Computed values

| Crystal | Symmetry | Theory | Remark | Result |
|---|---|---|---|---|
| orthorhombic NiLi₂Sr | Cmcm, #63 | HSE06 hybrid DFT | - | unit cell volume 361.9 Å³; number of formula units Z 4; volume per atom 22.62 Å³ |
| ZrICl | C2/m | r²SCAN+rVV10 | - | cell volume 323.9 Å³; number of formula units Z 4 |
| orthorhombic CaCrO₄·H₂O | Pbca, #61 | r2SCAN meta-GGA | - | cell volume V (Z = 8) 815.8 Å³ |
| monoclinic Fe₂O₅As | Cc, #9 | DFT (PBEsol) | - | volume of the conventional unit cell (32 atoms) 387.5 Å³ |
| β-Mo₂Bi₂O₉ | - | PBE+D3 | D3 may have made this false | unit cell volume (Z = 8) 1549 Å³ |
| triclinic C₈H₂₈Cu₂N₁₂O₆S₆ | P-1, #2 | r²SCAN+rVV10 | - | cell volume (Z = 1) 625.0 Å³ |
| monoclinic Hg₂Ca₃As₃P | Cm, #8 | HSE06 hybrid DFT | - | unit cell volume 427.4 Å³; number of formula units Z 2; volume per atom 23.74 Å³ |
| SrB2S4 | I4/m | r2SCAN meta-GGA | - | cell volume V (14 atoms) 274.1 Å³ |
| triclinic NbNi₂O₅ | P-1, #2 | r²SCAN+U | - | cell volume (Z = 2) 169.0 Å³ |
| monoclinic PdBi₈O₈Br₁₂ | C2/m, #12 | r²SCAN+rVV10 | - | volume of the unit cell 1284 Å³; number of atoms in the cell 58; volume per atom 22.14 Å³ |
| PbBiO2Br | I4mm | r2SCAN meta-GGA | - | unit-cell volume 207.7 Å³; number of atoms in the cell 10 |
| triclinic Al₄ScSb₂P₃ | P1, #1 | DFT-LDA | - | unit-cell volume (10 atoms) 237.9 Å³ |